DFT results

Within r2SCAN shifted to the HSE06 gap, LaHfTaO6 [P-31c] is found to have an onset of direct absorption at 1 per μm of 6.14 eV, a calculated onset above band gap of 0.12 eV, an onset of direct absorption at 10 per μm of 6.35 eV, a direct absorption at 589 nm of 0.00 per μm and an efficiency of an ideal solar cell 0.5 μm thick by direct absorption of 0.0 %.